Simulation summary

Q: What does r²SCAN give for a neutral Ti-site vacancy in HfTi3Se (space group Pnma) (site 4c at 0.42 0.25 0.72, Ti-rich)?
A: The ΔEf is 1.5 eV.

Task: estimate the PET-OMat-S (machine-learned potential) result for Nd3SrN (space group Pm-3m).
Answer: average volume per atom 29 Å3/atom

Task: estimate the r²SCAN+U result for CoCrO3 (space group R-3).
Answer: mean Bader atomic volume of cobalt 7.2 Å^3, mean Bader atomic volume of chromium 7.6 Å^3 and mean Bader atomic volume of oxygen 10.3 Å^3

Task: estimate the r²SCAN result for Sc2TaCo2 (space group Immm).
Answer: ρλ product along the least favorable axis 38.3 ×10⁻¹⁶ Ω m²

Task: estimate the r²SCAN result for BaTi5GaN2 (space group P-1).
Answer: ΔEf -1.0 eV/atom

Task: estimate the r²SCAN result for SrYAu2Ga2 (space group P-3m1).
Answer: EFG tensor eigenvalue Vzz for Ga 13.3 ×10²¹ V/m², Ga quadrupolar asymmetry parameter ηQ 0.00, magnitude of e²qQ/h at the Ga site 54.8 MHz and highest zero-field quadrupole resonance frequency of the Ga nuclei 27.4 MHz

Task: estimate the HSE06 result for SrCa2O3 (space group P-3m1) (at 12 GPa).
Answer: calculated energy band gap 4.9 eV

Q: What does r²SCAN give for Nb2VRh9 (space group P4/mmm)?
A: The partial DOS of Nb 4d states at EF per eV and Nb atom is 0.24, the partial DOS of V 3d states at EF per eV and V atom is 0.50 and the partial DOS of Rh 4d states at EF per eV and Rh atom is 0.47.

Q: What does r²SCAN give for Ag3IrF7 (space group Cm)?
A: The ΔEf is -1.4 eV/atom.

Task: estimate the r²SCAN result for Ca2TiPt3Ge4 (space group P-4m2).
Answer: 3d-projected electron count per Ti site in the occupied bands 2.9, centroid of the occupied Ti 3d PDOS (EF = 0) -1.55 eV, 5d-projected electron count per Pt site in the occupied bands 9.0, centroid of the occupied Pt 5d PDOS (EF = 0) -3.84 eV, 4s-projected electron count per Ge site in the occupied bands 1.5 and centroid of the occupied Ge 4s PDOS (EF = 0) -8.89 eV

Task: estimate the r²SCAN shifted to the HSE06 gap result for Ca11InP9 (space group Iba2).
Answer: calculated optical absorption onset relative to Eg 0.21 eV, energy at which direct absorption first reaches 10 per micrometre 2.54 eV, linear absorption coefficient (direct transitions, 589 nm) 0.00 per μm and ideal solar cell efficiency η (thickness L = 0.5 μm, direct absorption) 14.6 %

Q: What does r²SCAN+rVV10 give for amorphous HfAlOxNy (Hf:Al = 80:20, O:N = 52:48) (remark: a learned potential made the glass; this method failed its lab check; its conductivities tend to be low)?
A: The κAF at 600 K is 0.943 W/mK.

Task: estimate the r²SCAN+rVV10 result for K3Y2PaTe6 (space group C2/m).
Answer: average volume per atom 35 Å3/atom

Measurements on ZnAs2 (P21/c) find a band gap of 0.92 eV.
Task: estimate the HSE06 result for ZnAs2 (space group P21/c).
Answer: calculated maximum gap around the Fermi energy 0.929 eV and calculated electronic gap between occupied and empty levels 0.929 eV

Q: What does r²SCAN + SOC give for In2TeSe (space group P-6m2) (remark: The undoped crystal's own electrons and holes change the coefficient by 10 μV/K or more up to 10¹⁸ per cm³ at 600 K and up to 10¹⁹ at 900 K, and the second set's often at heavier doping and lower temperature too. Those values, of which some even have their sign reversed, hang on the gap, and on giving electrons and holes the same relaxation time. r2SCAN usually makes a gap too narrow. HSE06 gives these bands a gap of 0.59 eV)?
A: The S (undoped, τ ∝ 1/DOS, 300 K) is -527 μV/K, the S (undoped, τ ∝ 1/DOS, 600 K) is -285 μV/K and the S (undoped, τ ∝ 1/DOS, 900 K) is -198 μV/K.

Task: estimate the r²SCAN+rVV10 result for antiferroelectric PbZrO3(011) with a rhombohedral NiS(11-20) overlayer.
Answer: shortest interatomic distance across the interface 1.92 Å and interface dipole potential 0.594 eV

Task: estimate the HSE06 result for Sn on the Hf site paired with Ta on the Hf site in monoclinic HfO2 (remark: some electrons of Sn_Hf–Ta_Hf(-3) may be the host's own).
Answer: pairing energy (positive means attraction) for Fermi energy at the conduction band edge -0.21 eV

Task: estimate the r²SCAN result for Zr2RuGa8 (space group P4/mmm).
Answer: ε2 at 3 eV excluding the intraband (Drude) term 17 and ε2 at 5 eV excluding the intraband (Drude) term 12

Task: estimate the HSE06 result for Tb on the Sr site in SrMgB2O5 (space group P21/c) (remark: 4f levels left out).
Answer: transition level ε(+/−) measured from the VBM 5.42 eV and transition level ε(+/−) measured down from the CBM 1.20 eV

Task: estimate the r²SCAN+U result for Ba2MoO4 (space group Immm).
Answer: g(EF) 0.11 per eV per atom

Task: estimate the r²SCAN result for LaNiSn2(010) (space group Cmcm) (slab: large).
Answer: E_ads(H) from r2SCAN -0.23 eV, CO adsorption energy (r2SCAN) -0.75 eV and ΔE(H*) − ΔE(CO*) computed with r2SCAN 0.51 eV

Task: estimate the r²SCAN result for SrIr2Zn5 (space group Immm).
Answer: intensity reflection coefficient at 450 nm 57 %, intensity reflection coefficient at 550 nm 57 %, intensity reflection coefficient at 633 nm 57 % and intensity reflection coefficient at 650 nm 57 %

Q: What does PET-OMat-S (machine-learned potential) give for NbWIrCu (space group Pmm2)?
A: The ΔEf is -0.1 eV/atom.

Task: estimate the MACE-MPA-0 (machine-learned potential) result for Cd on the In site (next to 6 Cu) in CoCuIn2 (space group P6/mmm) (1 in 18).
Answer: substitution energy E_sub 0.1 eV